Ta2NbW8 (space group C2/m, No. 12), at 6 GPa / optPBE-vdW / DOS near EF (about ±0.4 eV): 0.433 states/eV per atom
Mg2Rh2Ge (space group C2/m, No. 12) / DFT-HSE06 / DOS near EF (about ±0.4 eV): 0.332 states/eV per atom
HfZr4MoN6 (space group Pm, No. 6) / HSE12s / DOS near EF (about ±0.4 eV): 0.323 states/eV per atom
Sc3As2Se (space group P63/mmc, No. 194) / SCAN+rVV10 / DOS near EF (about ±0.4 eV): 0.311 states/eV per atom
τ-MnAl (space group P4/mmm, No. 123) / r2SCAN+rVV10 / DOS near EF (about ±0.4 eV): 0.515 states/eV per atom / spin polarization ratio near the Fermi energy: -41.31 % / maximum local spin moment: 2.830 μ_B; vs measured: MnAl (τ, P4/mmm): ordered moment = 1.94 μB (for Mn)
Y3Zn (space group P4/mmm, No. 123) / r2SCAN+SOC / DOS near EF (about ±0.4 eV): 1.204 states/eV per atom
Ti3Ir2Si3 (space group Cmcm), Ag substituting for Ir, 1 in 12 / HISS / DOS near EF (about ±0.4 eV): 0.416 states/eV per atom
Sc5Co2Au (space group Fmmm, No. 69) / DFT-r2SCAN / DOS near EF (about ±0.4 eV): 0.978 states/eV per atom
Ca2AgCu4As3 (space group C222, No. 21), Se_{As} defect (4-fold site), 1 in 9 / DFT-PBEsol / DOS near EF (about ±0.4 eV): 0.299 states/eV per atom
ZrAuZn (space group Amm2) / DFT-r2SCAN / DOS near EF (about ±0.4 eV): 0.580 states/eV per atom / ω_max(Γ) of the simulation cell: 222.6 cm⁻¹
HfTa2Nb5N8 (space group P1, No. 1), Va_{N} (q = 0) defect (site 2 of 8), 32-atom cell / r2SCAN+SOC / DOS near EF (about ±0.4 eV): 0.258 states/eV per atom
LuCo3CuC (space group P6/mmm, No. 191), +1.6% uniaxial strain along [0001], other dimensions held / TASK / DOS near EF (about ±0.4 eV): 0.926 states/eV per atom